| crystal | symmetry | method | result |
|---|---|---|---|
| Sc2PtAl | No. 123 | DFT-r2SCAN | unscreened Drude ħω_p 4.29 eV; lowest of the three principal unscreened plasma energies 3.52 eV; energy of the lowest plasmon mode 13.79 eV; LSPR quality factor −ε′/ε″ (λ = 633 nm) 0.13; percentage of solar radiation absorbed by an opaque slab 43 %; luminous transmittance T_lum for a 10 nm thin film 27 % |
| Ru2NbAl | P4/mmm | DFT-r2SCAN | unscreened Drude ħω_p 2.83 eV; lowest of the three principal unscreened plasma energies 2.35 eV; energy of the lowest plasmon mode 16.62 eV; onset of interband transitions 0.35 eV; percentage of solar radiation absorbed by an opaque slab 45 %; luminous transmittance T_lum for a 10 nm thin film 12 % |
| Ba3Ag2Zn4 | No. 12 | DFT-r2SCAN | unscreened Drude ħω_p 3.92 eV; lowest of the three principal unscreened plasma energies 3.46 eV; energy of the lowest plasmon mode 7.57 eV; LSPR quality factor −ε′/ε″ (λ = 633 nm) 1.2; percentage of solar radiation absorbed by an opaque slab 31 %; luminous transmittance T_lum for a 10 nm thin film 46 % |
| YRh2P2 | No. 129 | DFT-r2SCAN | unscreened Drude ħω_p 3.62 eV; lowest of the three principal unscreened plasma energies 2.85 eV; energy of the lowest plasmon mode 19.47 eV; percentage of solar radiation absorbed by an opaque slab 49 %; luminous transmittance T_lum for a 10 nm thin film 30 %; width of the hyperbolic frequency range 0.00 eV |
| ErMo2Al4 | I4/mmm | DFT-r2SCAN | unscreened Drude ħω_p 3.60 eV; lowest of the three principal unscreened plasma energies 3.40 eV; energy of the lowest plasmon mode 17.26 eV; percentage of solar radiation absorbed by an opaque slab 46 %; luminous transmittance T_lum for a 10 nm thin film 28 %; width of the hyperbolic frequency range 0.00 eV |
| Y2AgGa | Fm-3m | DFT-r2SCAN | unscreened Drude ħω_p 3.09 eV; energy of the lowest plasmon mode 5.13 eV; LSPR quality factor −ε′/ε″ (λ = 633 nm) 0.10; percentage of solar radiation absorbed by an opaque slab 47 %; luminous transmittance T_lum for a 10 nm thin film 30 %; avg. Im ε_inter for λ from 800 to 2500 nm 29 |
| Ba2Pd8P | No. 38 | DFT-r2SCAN | unscreened Drude ħω_p 2.88 eV; lowest of the three principal unscreened plasma energies 1.71 eV; energy of the lowest plasmon mode 23.15 eV; percentage of solar radiation absorbed by an opaque slab 45 %; luminous transmittance T_lum for a 10 nm thin film 26 %; width of the hyperbolic frequency range 0.00 eV |
| Ag4AuF | No. 123 | DFT-r2SCAN | unscreened Drude ħω_p 6.29 eV; lowest of the three principal unscreened plasma energies 2.78 eV; LSPR quality factor −ε′/ε″ (λ = 633 nm) 0.56; percentage of solar radiation absorbed by an opaque slab 29 %; width of the hyperbolic frequency range 0.55 eV |